Simulation summary

When BaMgSi in P4/nmm is calculated with r2SCAN, Reuss's bound at 300 K, the r2SCAN Reuss-averaged bulk modulus at 300 K is 33.9 GPa.